DFT results

At the PET-MAD-S 1.6 (machine-learned potential) level, BaCd2 (Imma) shows a cell volume V of 376.9 Å³ and a number of formula units Z of 4. At the GGA-PBEsol level, Co2Fe5Pd3 (P2/m) shows a unit cell volume of 123.7 Å³ and a number of atoms in the cell of 10. At the PBE+D3(BJ) level, AlBNSb (P-6m2) shows a volume of the unit cell of 70.68 Å³ and a number of atoms in the cell of 4. According to r2SCAN+rVV10, F2KRb (P6_3/mmc) has a cell volume V of 159.4 Å³, a number of formula units Z of 2 and a volume per atom of 19.93 Å³. According to SevenNet-0 (machine-learned potential), MgSnCl6 (R-3) has a unit cell volume (hexagonal axes) of 607.3 Å³ and a number of atoms in the cell of 24. At the r2SCAN+rVV10 level, C28H24N2S2 (P-1) shows a unit cell volume (Z = 1) of 551.6 Å³. According to PBE+U, Na6Mn2O7 (Pc) has a volume of the unit cell (30 atoms) of 436.2 Å³ and a volume per atom of 14.54 Å³. According to MACE-MPA-0 (machine-learned potential), HfZrGe (P-62m) has a unit cell volume (Z = 3) of 176.4 Å³. According to r²SCAN, YTaN2 (P63/mmc) has a unit-cell volume of 96.40 Å³ and a number of formula units Z of 2. According to GGA-PBEsol, PSbSr (P4/nmm) has a unit cell volume (6 atoms) of 169.0 Å³ and a volume per atom of 28.17 Å³. At the PBE+D4 level, epsilon-GaTe (P-6m2) shows a cell volume V of 237.5 Å³, a number of atoms in the cell of 8 and a volume per atom of 29.68 Å³. At the r2SCAN+rVV10 level, LaPbS (Pmmn) shows a unit-cell volume of 167.1 Å³, a number of atoms in the cell of 6 and a volume per atom of 27.85 Å³. At the GGA-PBE level, C2Mn6NiY3 (P6_3/mmc) shows a volume of the conventional unit cell of 336.7 Å³, a number of atoms in the cell of 24 and a volume per atom of 14.03 Å³. According to BEEF-vdW, InGaAl6Sb8 (Cm) has a cell volume V (32 atoms) of 1002 Å³. According to GGA-PBE, tephroite (Mn2O4Si) has a volume of the unit cell of 329.8 Å³, a number of formula units Z of 4 and a volume per atom of 11.78 Å³. According to GFN1-xTB (tight binding), MoS3SeW (P3m1) has a unit cell volume of 106.4 Å³, a number of formula units Z of 1 and a volume per atom of 17.73 Å³.